Computed values

We ran DFT-r2SCAN on trigonal SrAlRuO$_6$ (P312, #149) (remark: may be too low, without LO-TO splitting) and found that its highest phonon frequency is 748 cm-1.